Computed values

## LiNiCo₂F₈ (No. 65)
r2SCAN+U results
bare intraband plasma frequency ħω_p: 0.40 eV
minimum principal-axis bare plasma energy ħω_p,min: 0.26 eV
lowest plasmon energy ħω_pl: 0.39 eV
interband absorption edge: 1.74 eV
width of the transparent window on the high-energy side of the plasmon: 1.35 eV
percentage of solar radiation absorbed by an opaque slab: 93 %